{"compound": "orthorhombic Al4 La1 Pt1", "space_group": "Cmcm", "method": "r2SCAN meta-GGA", "K0 [GPa]": 91}
{"compound": "orthorhombic Fr1 Hg1 Lu1 S3", "space_group": "Cmcm", "method": "r2SCAN+rVV10", "me*[001] [m_0]": 0.26, "a-axis electron effective mass [m_0]": 0.34, "electron effective mass me* along the b direction [m_0]": 0.49}
{"compound": "amorphous S0.53Ge0.37Si0.1", "method": "a learned potential", "ρ_mass [g/cc]": 3.082, "number density n [atoms/nm³]": 39.767, "mean coordination number (MCN)": 2.877}
{"compound": "cation-ordered orthorhombic ZnTiN2", "system": "(110) surface, terminated by TiN over N", "method": "r2SCAN meta-GGA", "surface energy per unit area [J m⁻²]": 2.11}